Computed values

With r2SCAN+rVV10, we obtain for AgCa2SrN [P4/mmm, tetragonal] an unscreened Drude plasma frequency ħω_p of 3.48 eV, a smallest principal value of unscreened ħω_p of 3.43 eV, a position of the lowest plasmon resonance of 6.25 eV, a solar absorptance at zero transmittance of 55 %, a visible transmittance T_vis at a film thickness of 10 nm of 63 % and a spectral extent of optical hyperbolicity of 0.00 eV.
Calculations on RhSi4 [P3121, trigonal] with r2SCAN yield an unscreened Drude plasma frequency ħω_p of 2.28 eV, a smallest principal value of unscreened ħω_p of 2.19 eV, a position of the lowest plasmon resonance of 19.91 eV, a solar absorptance at zero transmittance of 48 %, a visible transmittance T_vis at a film thickness of 10 nm of 15 % and a spectral extent of optical hyperbolicity of 0.00 eV.